First-principles data

HSE06+D3 run on Pb2CdW6S14Cl14 (R-3) finished: conventional cell volume (hexagonal axes, Z = 3) = 2496 Å³, volume per atom = 22.49 Å³
HSE06 hybrid DFT run on K2YBiS4 (P2/m) finished: conventional cell volume (Z = 1) = 212.4 Å³